First-principles data

crystal; space group; functional; enthalpy of formation [eV atom⁻¹]
La2MgMnO8Sr2; C2/m; r2SCAN+U; -3.15
L12 Pd3Sn; Pm-3m; PET-OMat (a learned potential that was trained on PBE), at its own relaxed structure and not DFT's; -0.52
Ga3LaPt; I4mm; PET-OMAD-S (machine-learned potential); -0.84
Sc3Te4; R3m; rev-vdW-DF2; -1.20
Ca3InSn3; P-1; r2SCAN+rVV10; -0.66
F9NiPd2; P321; r2SCAN+U; -1.62
CaCu3Fe2O12Sb2; Pn-3; r2SCAN+U; -1.63
Ba2SiZn3; P-6m2; PBEsol; -0.27